Computed values

## Fe2O3Pr2Se2 [I4/mmm, tetragonal]
r2SCAN results
remark: 4f levels left out; 4f moments left out
bandgap pressure coefficient αP: -3.9 meV/GPa
calculated slope of Eg versus the natural logarithm of volume: 0.32 eV
calculated hydrostatic deformation potential of the lowest direct gap (dE/d ln V): 0.28 eV
log-log slope of magnetic moment versus volume: 0.11
modulus of hydrostatic compression: 81.7 GPa

## alpha-strontium cyanamide [Pnma, orthorhombic], point defect Mn_{Sr}
r2SCAN with HSE06 band edges results
remark: further charges may be stable
emission bandwidth at 300 K for electron capture by a center of charge +1: 0.76 eV

## Bi2CaCu [P4/nmm, tetragonal]
r2SCAN+rVV10 results
interband contribution to ε2 at 3 eV: 17
interband contribution to ε2 at 5 eV: 6.0

## LiPaPb2S5 [Cmc21, orthorhombic]
r2SCAN+rVV10 results
distance to the convex hull: 23 meV/atom
cohesive energy per atom: 4.58 eV atom⁻¹
density ρ: 6.17 g/cm3
formation energy with SOC: -1.189 eV atom⁻¹

## C5Sc4Ti2 [C2/m, monoclinic]
r2SCAN results
E_form: -0.7 eV atom⁻¹

## Br6Pb2Pd [P21/c, monoclinic]
r2SCAN + spin-orbit coupling results
remark: The undoped crystal's own electrons and holes change the coefficient by 10 μV/K or more up to 10¹⁸ per cm³ at 900 K, and the second set's often at heavier doping and lower temperature too. Those values hang on the gap, and on giving electrons and holes the same relaxation time. r2SCAN usually makes a gap too narrow. HSE06 gives these bands a gap of 2.34 eV
S (undoped, 600 K): -151 μV K⁻¹

## AuGeSc [P63mc, hexagonal]
r2SCAN results
R(450 nm): 56 %
R(550 nm): 53 %
R(633 nm): 51 %
R(650 nm): 51 %

## InPdSc [P-62m, hexagonal]
r2SCAN results
interband contribution to ε2 at 3 eV: 12
interband contribution to ε2 at 5 eV: 8.1

## CuLaS3Sr [Pnma, orthorhombic]
r2SCAN results
r.m.s. amplitude of vibration of strontium parallel to the a axis at 298 K: 0.099 Å
u_rms(Sr) along b at 298 K: 0.089 Å
u_rms,∥c(Sr, 298 K): 0.096 Å
r.m.s. amplitude of vibration of lanthanum parallel to the a axis at 298 K: 0.085 Å
u_rms(La) along b at 298 K: 0.079 Å
u_rms,∥c(La, 298 K): 0.087 Å

## Zr0.5Sc0.5B12 [Fm-3m], random alloy
r2SCAN results
alloy formation energy relative to the end members: -0.8 meV/atom
alloy interaction parameter: -0.040 eV per shared site
density ρ: 3.25 g/cm3
excess volume relative to Vegard's law: -0.2 %

## Br6K2NaU [P21/c, monoclinic]
r2SCAN+U shifted to the HSE06 gap results
long-wavelength index of refraction: 1.75
optical dielectric constant: 3.06
refractive index at 589 nm: 1.80
long-wavelength Δn: 0.005
refractive-index anisotropy at 589 nm: 0.005
reciprocal dispersive power: 19

## C10H14FN5O5 [P21, monoclinic]
r2SCAN+rVV10 shifted to the HSE06 gap results
index of refraction for b-polarized light (589 nm): 1.53
n (λ = 589 nm, E at 32° to c): 1.77
principal refractive index at 589 nm (46° from a): 1.83

## paramontroseite vanadium dioxide [Pnma, orthorhombic], under biaxial strain of -2% in the (001) plane
HISS results
magnetization M: 0.3 μ_B/atom

## amorphous Nb36Ti36Ta28 oxide
r2SCAN+rVV10 results
remark: a learned potential made the glass
average Born effective charge of Nb: 6.29 e
average Born effective charge of O: -2.56 e
average Born effective charge of Ta: 6.31 e
average Born effective charge of Ti: 5.27 e

## clinopyroxene zinc metasilicate
r2SCAN+rVV10 results
E_form: -2.5 eV atom⁻¹
measured: formation enthalpy -1262 kJ/mol, or -2.616 eV/atom (monoclinic, 298 K)

## Ga2InSe2Te [P3m1, trigonal], under biaxial strain of -1% in the (0001) plane
evGW@r2SCAN results
calculated band gap: 1.6 eV